Formula	Symmetry	Theory	Result
NiBaTe₂O₈	R3̄, no. 148	LAK	cell volume (hexagonal axes, 36 atoms) 538.5 Å³; volume per atom 14.96 Å³
Pt₁₁Ti₃H₂	C222, no. 21	DFT (r2SCAN)	cell volume (Z = 2) 439.7 Å³; volume per atom 13.74 Å³